Simulation summary

* CuNiZrTe2 [P3m1]: r2SCAN+rVV10 (remark: the magnetic order is undecided) net magnetic moment 0.00 μB/formula unit
* K6CoS4 [P63mc]: r2SCAN+rVV10 net magnetic moment 0.00 μB/formula unit
* KHg2In2 [I4/mmm]: r2SCAN meta-GGA net magnetic moment 0.00 μB/formula unit
* La2NiPt [Amm2]: r2SCAN meta-GGA net magnetic moment 0.00 μB/formula unit